Formula & Theory & Remark & Result \\
\hline
I-42d CuGaS2(110)/F-43m ZnS(110) stack & r2SCAN+rVV10 with HSE06 band edges & - & valence band offset (CuGaS2 relative to ZnS) 0.92 eV \\
P63/m LaBr3(10-10) on P63/mmc MoSe2(0001) & r2SCAN+rVV10 with HSE06 band edges & - & valence band offset (LaBr3 relative to MoSe2) -2.25 eV; conduction band offset (LaBr3 relative to MoSe2) 0.752 eV \\
Fm-3m Xe(110) on F-43m HfPdSn(110) & r2SCAN+rVV10 with HSE06 band edges & - & valence band offset (Xe relative to HfPdSn) -4.67 eV; conduction band offset (Xe relative to HfPdSn) 1.72 eV \\
R3m Ga3PO7(11-20)/Fm-3m ScN(100) stack & r2SCAN+rVV10 with HSE06 band edges & - & valence band offset (Ga3PO7 relative to ScN) -2.80 eV; conduction band offset (Ga3PO7 relative to ScN) 1.75 eV \\
P4_2/ncm AuI(001)/C2/m Ga2O3(100) stack & r2SCAN+rVV10 with HSE06 band edges & - & valence band offset (AuI relative to Ga2O3) 2.87 eV; conduction band offset (AuI relative to Ga2O3) 0.802 eV \\
I-42d AgAlS2(110)/I-42d ZnGeP2(110) stack & r2SCAN+rVV10 with HSE06 band edges & not checked against measurements & valence band offset (AgAlS2 relative to ZnGeP2) -1.21 eV; conduction band offset (AgAlS2 relative to ZnGeP2) 0.11 eV \\
I-42m Cu2ZnSiTe4(001)/P4/nmm AcOCl(001) stack & r2SCAN+rVV10 with HSE06 band edges & - & valence band offset (Cu2ZnSiTe4 relative to AcOCl) 3.09 eV; conduction band offset (Cu2ZnSiTe4 relative to AcOCl) -1.72 eV \\
Pnnm OsAs2(010)/P4_2/mnm GeO2(101) stack & r2SCAN+rVV10 with HSE06 band edges & - & valence band offset (OsAs2 relative to GeO2) 2.13 eV; conduction band offset (OsAs2 relative to GeO2) -0.36 eV \\
Cmc2_1 Bi2GeO5(110)/I-42d CdSiAs2(110) stack & r2SCAN+rVV10 with HSE06 band edges & - & valence band offset (Bi2GeO5 relative to CdSiAs2) -2.53 eV; conduction band offset (Bi2GeO5 relative to CdSiAs2) -0.449 eV \\
P-4m2 InGaSb2(100) [zincblende (110)]/F-43m InSb(110) stack & r2SCAN+rVV10 with HSE06 band edges & - & valence band offset (InGaSb2 relative to InSb) 0.0533 eV; conduction band offset (InGaSb2 relative to InSb) 0.0771 eV \\
P-3m1 La2O3(0001)/P4/nmm PbClF(001) stack & r2SCAN+rVV10 with HSE06 band edges & - & valence band offset (La2O3 relative to PbClF) 0.70 eV \\
P4_2/m PdS(001)/Fm-3m SnTe(100) stack & r2SCAN+rVV10 with HSE06 band edges & - & valence band offset (PdS relative to SnTe) -1.32 eV; conduction band offset (PdS relative to SnTe) -0.689 eV \\